[r2SCAN+rVV10] BaSn2S3 in P21/m, at 300 K: phonon thermal conductivity (κph) = 0.94 W/(m·K), lattice thermal conductivity without isotope scattering = 0.95 W/(m·K), lattice thermal conductivity including grain-boundary scattering (100 nm grains) = 0.73 W/(m·K), lattice thermal diffusivity αL = 0.65 mm²/s, CV/V = 1.46 MJ/(m³ K), Cv-weighted anharmonic phonon linewidth as % of frequency = 3.6
[v2-sregTM] Cs2NaMnH6 in P-3m1: magnetic moment = 0.20 μB/atom
[LDA] Ta3NbTe8 in R-3m: enthalpy of formation = -0.35 eV atom⁻¹
[PET-MAD-S 1.6 (machine-learned potential)] Sc4PTe4 in C2/m, no. 12: frequency of the lowest Γ-point optical mode (negative values denote imaginary frequencies) = 66.17 cm-1
[r2SCAN with HSE06 band edges] nickel contact to c-BN(110) (remark: this method failed its lab check): n-type barrier height = 3.06 eV, p-type barrier height = 2.72 eV
[r2SCAN] Cu7Ca3Si4 in C2/m, no. 12: average Bader volume of Ca = 13.5 Å^3, average Bader volume of Cu = 15.6 Å^3, average Bader volume of Si = 20.1 Å^3
[r2SCAN] SmCoSi2 in Cmcm, (131) surface (remark: on (131), with the saddle 0.37 eV below the gas): r2SCAN activation energy for NH3 dissociation from the gas phase = 0.00 eV
[r2SCAN] Co2TiY in P4/mmm, no. 123: avg. Im ε_inter for λ from 800 to 2500 nm = 25
[PBEsol] (001) Zn3Y surface in Pnma, no. 62, film 14.9 angstroms in thickness: E_vac − EF = 3.31 eV
[PET-OMat-S (machine-learned potential)] HfW2Si6 in C222: bulk modulus K = 185 GPa
[PBEsol+DMFT] CuV2O6 (copper(II) metavanadate) in P-1, no. 2, under uniaxial strain of +2% in the [001] direction, other dimensions fixed: calculated electronic band gap = 2.21 eV
[optB88-vdW] WTaSiC3 in P3m1, no. 156: frequency of the lowest Γ-point optical mode (negative values denote imaginary frequencies) = 74.81 cm-1
[HSE06] Zn2Cd2CsAs3 in P4mm, no. 99: calculated electronic band gap = 0.54 eV
[r2SCAN+rVV10] rhombohedral calcium cyanamide (01-12) on rhombohedral Sb2Te2Se(0001): separation work = 0.318 J/m², shortest film–substrate distance = 3.35 Å, interface dipole Δ = -0.0287 eV
[r2SCAN+SOC] SnAuAs in C2, no. 5, electron transport (remark: The undoped crystal's own electrons and holes change the coefficient by 10 μV/K or more up to 10¹⁹ per cm³ at 300 K, up to 10²⁰ at 600 K and up to 10²⁰ at 900 K, and the second set's often at heavier doping and lower temperature too. Those values hang on the gap, and on giving electrons and holes the same relaxation time. r2SCAN usually makes a gap too narrow. HSE06 gives these bands a gap of 0.14 eV): S (900 K, doping 1e+18 cm⁻³) = -34 μV/K, S (900 K, doping 1e+19 cm⁻³) = -49 μV/K, S (900 K, doping 1e+20 cm⁻³) = -151 μV/K, S (900 K, doping 1e+21 cm⁻³) = -107 μV/K
[r2SCAN+rVV10] I4/mmm WSi2(101) on I-42d CuAlSe2(101) (remark: this method failed a lab check: work of separation): separation work = 1.25 J/m²
[r2SCAN+rVV10] Rh(001) on SnO2(100) (rutile structure) (remark: this method failed a lab check: a work of adhesion's change between two substrates): ideal work of separation (W_sep) = 2.22 J/m², effective work of adhesion min(W_sep, 2γ_metal) = 2.22 J/m², Young contact angle θY = 106 degrees
[r2SCAN+rVV10] orthorhombic Nb2B3(010) on rhombohedral sodium yttrium sulfide (0001): shortest film–substrate distance = 2.63 Å, interface dipole Δ = 3.41 eV
[r2SCAN shifted to the HSE06 gap+SOC] Bi2S2BrCl in Pmm2: na(589 nm) = 3.47, refractive index nb at 589 nm = 5.65, index of refraction for c-polarized light (589 nm) = 3.16
[r2SCAN+SOC] Al2Ru in I4/mmm, no. 139, p-type transport (remark: The undoped crystal's own electrons and holes change the coefficient by 10 μV/K or more up to 10¹⁹ per cm³ at 300 K, up to 10²⁰ at 600 K and up to 10²⁰ at 900 K, and the second set's often at heavier doping and lower temperature too. Those values hang on the overlap, and on giving electrons and holes the same relaxation time. HSE06 gives these bands a gap of 0.45 eV): S (600 K, doping 1e+18 cm⁻³) = 52 μV/K, S (600 K, doping 1e+19 cm⁻³) = 57 μV/K, S (600 K, doping 1e+20 cm⁻³) = 90 μV/K, S (600 K, doping 1e+21 cm⁻³) = 75 μV/K
[r2SCAN] Ti4GaSn in C2/m: calculated electronic band gap = 0.00 eV
[r2SCAN+rVV10] SnBeAg2Se4 in I-42m, no. 121: average net Bader charge per Ag atom = 0.33 e, average net Bader charge per Be atom = 1.63 e, average net Bader charge per Sn atom = 1.29 e, average net Bader charge per Se atom = -0.89 e
[r2SCAN+rVV10] Tl3La2AcTe6 in C2/m: average net Bader charge per Tl atom = 0.49 e, average net Bader charge per La atom = 1.73 e, average net Bader charge per Ac atom = 1.89 e, average net Bader charge per Te atom = -1.14 e
[r2SCAN+rVV10] W3VSe8 in P-6m2, no. 187: V phonon band center = 259 cm-1, W phonon band center = 165 cm-1, Se phonon band center = 192 cm-1